First-principles data

## Ti₂V(PO₄)₃ (space group R3c, rhombohedral), temperature: 300
HSE06 results
remark: without scattering by spins, k-mesh untested
lattice thermal conductivity in its best direction at 300 K by the Boltzmann equation in HSE06: 5.66 W/(m K)
mean lattice thermal conductivity with one isotope of each element at 300 K by the Boltzmann equation in HSE06: 5.46 W/(m K)
lattice thermal conductivity along a at 300 K by the Boltzmann equation in HSE06: 5.66 W/(m K)
lattice thermal conductivity along b at 300 K by the Boltzmann equation in HSE06: 5.66 W/(m K)
lattice thermal conductivity along c at 300 K by the Boltzmann equation in HSE06: 5.04 W/(m K)

## ordered Ba₀.₂Ca₀.₈Zn (space group P4/mmm, tetragonal)
r²SCAN results
states at the Fermi level: 0.62 per eV per atom

## C5H5NICl (space group P-1)
r²SCAN+rVV10 results
bulk over shear modulus: 2.97
longitudinal sound speed: 2.65 km/s
transverse sound speed: 1.28 km/s
mean sound speed: 1.43 km/s
Debye temperature: 178 K
minimum lattice thermal conductivity: 0.50 W/(m K)

## SrSi₇P₁₀ (space group P1, triclinic), substitutional sulfur on the phosphorus site (SP), 1a position (0.55, 0.16, 0.91), optimal growth conditions for forming this defect
r²SCAN with HSE06 band edges results
formation energy with Fermi level at valence band top (charge +1): -0.22 eV
formation energy with Fermi level at valence band top (charge 0): 1.12 eV
formation energy with Fermi level at valence band top (charge -1): 3.17 eV